Calculated properties

r2SCAN+rVV10 predicts that amorphous Si<sub>50</sub>Te<sub>50</sub> (remark: a learned potential made the glass; its conductivities tend to be high) has a Cahill-Pohl minimum thermal conductivity at 300 K of 0.34 W/(m K), a Cahill-Pohl minimum thermal conductivity at high temperature of 0.35 W/(m K), a longitudinal speed of sound of 2.94 km/s and a transverse speed of sound of 1.65 km/s. r2SCAN + spin-orbit coupling predicts that triclinic C<sub>4</sub>H<sub>8</sub>N<sub>2</sub>O<sub>2</sub>S (space group P-1) has a r2SCAN gap with the coupling of 2.70 eV. HSE06 predicts that antiperovskite Li3OBr (space group Pm-3m) has a calculated band gap of 5.9 eV. r²SCAN predicts that tetragonal CFeInMn<sub>2</sub> (space group P4/mmm) has a volume of 13 Å³/atom. r²SCAN predicts that orthorhombic Au<sub>2</sub>CaMg<sub>5</sub> (space group Immm) has an interband ε2 (3 eV) of 4.7 and an interband ε2 (5 eV) of 2.2. r²SCAN predicts that the V<sub>O</sub>-Sb<sub>Ge</sub> associate in rutile GeO<sub>2</sub> has a lowest energy found relative to the nearest pair (charge +3, 3.35 Å apart) of -0.91 eV, a lowest energy found relative to the nearest pair (charge +3, 3.45 Å apart) of -0.97 eV, a lowest energy found relative to the nearest pair (charge +3, 3.93 Å apart) of -0.99 eV, a lowest energy found relative to the nearest pair (charge +3, 4.33 Å apart) of -0.80 eV and a lowest energy found relative to the nearest pair (charge +3, 4.41 Å apart) of -1.03 eV. r²SCAN predicts that hexagonal BaGe<sub>3</sub>O<sub>9</sub>Sn (space group P-6c2) has an electron density of states mass of 0.39 m_e, an effective density of conduction states at 300 K of 6.2e+18 per cm³, a distance to the next conduction band of 1.72 eV, a hole mass of 4.9 m_e, a hole density of states mass of 9.0 m_e and an effective density of valence states at 300 K of 6.8e+20 per cm³. r²SCAN gives MoNi6Zn (space group Pmm2) a unscreened plasma energy of free electrons of 2.72 eV, a least unscreened plasma energy over polarisations of 2.35 eV, a lowest plasmon of 14.12 eV, a plasmonic quality −ε1/ε2 at 633 nm of 0.28, a sunlight absorbed by an opaque piece of 32 % and a daylight through a 10 nm film of 13 %. r²SCAN predicts that orthorhombic BaCuO<sub>2</sub> (space group Cmcm) has a nearest neighbours (Cu–O) of 1.87 Å and a nearest neighbours (Ba–O) of 2.66 Å. r²SCAN predicts that rhombohedral Cr<sub>3</sub>Na<sub>4</sub>Se<sub>8</sub>U (space group R-3m) has a sizes of spin moments (with spin-orbit coupling, Cr) of 3.21 μB, a sizes of spin moments (with spin-orbit coupling, U) of 2.00 μB and a net spin moment (with spin-orbit coupling) of 11.89 μB per formula unit. rMS-RPBEl gives tetragonal CuNNpO (space group P4/nmm) a calculated band gap of 0.0 eV. r²SCAN gives WRh5 (space group Amm2) an absorption of a small sphere in water (400 to 700 nm) of 7.7 μm²/μm³ and an absorption of a small sphere in water (700 to 1350 nm) of 2.4 μm²/μm³. r²SCAN predicts that HfNbSnC (space group P63mc) has a mean Bader basin volume (Hf) of 13.5 Å³, a mean Bader basin volume (Nb) of 14.2 Å³, a mean Bader basin volume (Sn) of 25.3 Å³ and a mean Bader basin volume (C) of 12.8 Å³. rSCAN gives tetragonal Cd<sub>4</sub>HgS<sub>5</sub> (space group I-4) (remark: doubtful: it includes the strain energy of another functional's geometry) a formation energy of -0.7 eV/atom. r²SCAN gives Sc4GeC2Sb (space group P-6m2) an elastic constant (C11) of 204 GPa, an elastic constant (C12) of 67.8 GPa, an elastic constant (C13) of 53.4 GPa, an elastic constant (C33) of 212 GPa and an elastic constant (C44) of 65.8 GPa. r²SCAN predicts that tetragonal CaPtSi<sub>3</sub> (space group I4mm) has a bulk modulus of 112 GPa.